Simulation summary

PET-OMat-S (machine-learned potential) run on trigonal Cd3STe2 (P3m1) finished: E_form = -0.48 eV per atom
DFT-r2SCAN run on orthorhombic ZrO2 (Pnma) finished: high-frequency edge of the phonon DOS = 721 1/cm, highest LO phonon frequency at Γ = 721 1/cm, centroid of the phonon DOS = 383 1/cm, Debye temperature from the mean lattice vibrational frequency = 734 K, largest phonon band gap = 26 1/cm, zero-point vibrational energy (ZPVE) = 71.2 meV per atom; vs experimental value: ZrO2 (fluorite, Fm-3m): zone-centre LO phonon 680 cm⁻¹
r2SCAN+rVV10 with HSE06 band edges run on rhombohedral BiSb3Te6 (R-3m), point defect Te_i, Δμ at the growth limit of lowest defect ΔHf finished: defect formation energy of the +4 charge state for EF at the valence band edge = 2.08 eV, defect formation energy of the +3 charge state for EF at the valence band edge = 2.18 eV, defect formation energy of the +2 charge state for EF at the valence band edge = 2.05 eV, defect formation energy of the +1 charge state for EF at the valence band edge = 2.11 eV, defect formation energy of the 0 charge state for EF at the valence band edge = 1.97 eV, defect formation energy of the -2 charge state for EF at the valence band edge = 3.96 eV
r2SCAN, against HSE06's band edges run on cubic BeTe (F-43m), point defect H_i finished: donor energy level below the bottom of the conduction band = 1.81 eV, depth of the defect's deepest level from the nearer band edge = 0.88 eV, EA − EV = 0.88 eV, E_f(H_i⁺, EF = E_VBM) = 1.53 eV
r2SCAN+rVV10 run on monoclinic CsKTe5 (Cm) finished: m*h,b = 0.21 mₑ, hole effective mass at 12 degrees from the direction perpendicular to the ab plane = 0.47 mₑ, hole band mass in a direction inclined at 12° to [100] = 0.89 mₑ
DFT-r2SCAN run on orthorhombic CaFe2O4 (Cmcm) finished: phonon mean-free-path at a normalised accumulated thermal conductivity of 0.5 at 300 K (Peierls–Boltzmann equation, r²SCAN) = 15.5 nm, four-phonon contribution to the total scattering rate of heat-carrying phonons at 300 K (BTE, r2SCAN) = 14.3 %
AMSET without the carriers' screening of phonons (r2SCAN's bands fitted to HSE06's, with spin-orbit coupling) run on stannite Cu2ZnSiTe4 (I-42m), temperature: 900, bands: hse06, carriers: electrons, doping: 19 finished: Fröhlich scattering rate for electrons in the pristine material at 900 K = 41.2 per ps, Seebeck coefficient calculated with AMSET at 900 K and an electron concentration of 10¹⁹ cm⁻³ = -330 μV/K
DFT-HSE06 run on hexagonal Sc4C2SBrCl (P63mc) finished: calculated band gap = 0.97 eV
r2SCAN+rVV10 with HSE06 band edges run on Ga2TeSe2 (I41md), N on Se's site (remark: further charges may be stable) finished: E(0/-) - E_VBM = 0.69 eV, E_CBM - E(0/-) = 1.83 eV
r2SCAN shifted to the HSE06 gap run on Rb2TlNpO6 (I4/mmm) finished: long-wavelength limit of the optical refractive index n∞ = 2.05, high-frequency dielectric constant ε∞ = 4.22, index of refraction n for 589 nm light = 2.12, birefringence Δn at long wavelengths = 0.041, Δn(589 nm) = 0.061, Abbe value = 19
DFT-HSE06 run on α-CsHF2 finished: high-frequency dielectric constant ε∞ = 2.02, refractive index = 1.42, Δn = 0.003, reflectance R (hν < Eg) = 0.030, electronic part of the polarisability (αel) = 4.44 Å³ per formula unit
DFT-r2SCAN run on cubic Sr3CaCu (Pm-3m) finished: E_form = 0.04 eV per atom
DFT-r2SCAN run on orthorhombic ordered Ba0.5Sr0.5PtGe3 (Amm2), -0.5% [001] uniaxial strain finished: lattice parameter a = 6.439 Å, lattice parameter b = 6.480 Å, cell parameter along the c axis = 10.12 Å, density ρ = 8.268 g/cm3, ⟨dNN⟩ = 2.683 Å, minimum first-shell distance around Ge = 2.502 Å
r2SCAN+rVV10 run on monoclinic CsAuSnSe3 (C2/m) finished: energy above the ground-state hull = 18 meV per atom, E_coh = 3.38 eV per atom, density ρ = 5.71 g/cm3, heat of formation with spin-orbit effects included = -0.679 eV per atom
DFT-r2SCAN run on cubic WFe2Zn (Fm-3m) finished: reflectivity for light of wavelength 450 nm = 52 %, reflectivity for light of wavelength 550 nm = 54 %, reflectivity for light of wavelength 633 nm = 56 %, reflectivity for light of wavelength 650 nm = 56 %
PET-OMat-S (machine-learned potential) run on orthorhombic NbWB2 (Pmc21) finished: average volume per atom = 11.0 Å³/atom
DFT-r2SCAN run on monoclinic Fe2Ir (C2/m) (remark: metallic, and in good metals electrons carry most of the heat) finished: ratio of bulk to shear moduli (K/G) = 2.42, speed of sound (longitudinal) = 5.20 km/s, transverse wave speed cT = 2.68 km/s, mean acoustic wave velocity = 3.00 km/s, Debye temperature = 380 K, minimum phonon thermal conductivity = 1.1 W/(m K)
rev-vdW-DF2 run on tetragonal IrRh6In (P4/mmm), -1.5% [001] uniaxial strain finished: electronic DOS in a window of about ±0.2 eV centered on the Fermi energy = 0.904 states/eV per atom
DFT-PBEsol run on trigonal Y2Pt3RhAl2 (P3m1) finished: E_form = -1.08 eV per atom
r2SCAN+rVV10 shifted to the HSE06 gap run on tetragonal Tl5Se2Br (I4/mcm) finished: index of refraction at 589 nm for light polarized perpendicular to the c-axis = 4.23, c-axis refractive index at 589 nm = 3.98
HSE06 + SOC run on orthorhombic WAlB (Cmcm), p-type transport finished: thermopower at 600 K for a doping level of 1e+18 cm⁻³ = -24 μV/K, thermopower at 600 K for a doping level of 1e+19 cm⁻³ = -24 μV/K, thermopower at 600 K for a doping level of 1e+20 cm⁻³ = -24 μV/K, thermopower at 600 K for a doping level of 1e+21 cm⁻³ = -15 μV/K
r2SCAN+rVV10 run on hexagonal AuSn(10-11) on a tetragonal ZnP2(001) substrate finished: minimum atom–atom distance between film and substrate = 2.35 Å, interface dipole = 0.268 eV
HSE06 + SOC run on monoclinic Sn3Se2S2 (C2/m) finished: undoped conductivity σ divided by scattering time τ at 600 K = 0.00072 ×10¹⁸ per Ω m s, undoped conductivity σ divided by scattering time τ at 900 K = 0.025 ×10¹⁸ per Ω m s
r2SCAN+rVV10 run on R-3m NaScO2(10-14) on Fd-3m Si(110) finished: ideal work of separation = 0.910 J/m2, minimum atom–atom distance between film and substrate = 1.72 Å, interface dipole = -2.81 eV
DFT-HSE06 run on diamond cubic Si (Fd-3m), point defect Sb_Si (remark: further charges may be stable) finished: E(+/0) - E_VBM = 1.12 eV, E_CBM - E(+/0) = 0.03 eV; vs experimental value: Si (Fd-3m): defect level above the valence band 1.07 eV (for Sb, donor), defect level below the conduction band 39 meV (for Sb, donor, Si site)
DFT-r2SCAN run on ZnRu2O6 (P42/mnm) finished: site-averaged Ru spin moment (incl. induced contributions) = 2.21 μ_B
DFT-r2SCAN run on orthorhombic ScMn2 (Cmcm), (001) surface plane, half a layer of Mn termination above Sc finished: γ_surf = 1.87 J/m2
DFT-r2SCAN run on tetragonal ordered TiPdAuIn0.5Al0.5 (P-4m2) finished: calculated band gap = 0.00 eV
DFT-r2SCAN run on CaAu10Al2 (Fmmm) finished: magnetic moment = 0.00 μ_B/atom
DFT-r2SCAN run on cubic NaLuPd6O8 (Pm-3) finished: ratio of bulk to shear moduli (K/G) = 3.53, speed of sound (longitudinal) = 5.45 km/s, transverse wave speed cT = 2.47 km/s, mean acoustic wave velocity = 2.79 km/s, Debye temperature = 364 K, minimum phonon thermal conductivity = 1.1 W/(m K)
DFT-r2SCAN run on monoclinic CuGeSiP3 (Cm), (001) surface plane, P termination above Si finished: electron work function = 5.94 eV
DFT-HSE06 run on cubic Y2O3 (Ia-3), Si on Y's site (remark: some electrons of Si_Y(-2) may be the host's own; shallow levels aren't counted) finished: lowest stable charge state = -2 e